Computed values

rev-vdW-DF2 run on mercuric chloride (space group R-3m, No. 166) finished: unit cell volume (hexagonal axes) = 232.8 Å³, number of atoms in the cell = 9